| crystal | symmetry | functional | E_hull [meV per atom] | energy of cohesion [eV per atom] | D(EF) [per eV per atom] | unrenormalized Sommerfeld coefficient γ0 [mJ/(mol K²)] | density [g/cm³] | E_form (SOC) [eV per atom] |
|---|---|---|---|---|---|---|---|---|
| YbZn2(PO4)2 | P-1, no. 2 | r2SCAN | 33 | 5.11 | 0.31 | 9.5 | 4.94 | -2.452 |
| Cu2AuBr4 | P-42m, no. 111 | r2SCAN+rVV10 | 133 | 2.80 | 0.78 | 12.88 | 5.94 | -0.219 |
| Ta6V7 | R-3m | r2SCAN | 20 | 6.28 | 1.06 | 32.6 | 11.83 | -0.098 |
| Mn6Rh5Pt | Cmmm, no. 65 | r2SCAN | 9 | 4.83 | 0.49 | 13.9 | 10.15 | -0.470 |